Within r2SCAN+rVV10, Cs4SnF6 (space group C2) is found to have a formation energy from the elements of -2.74 eV per atom.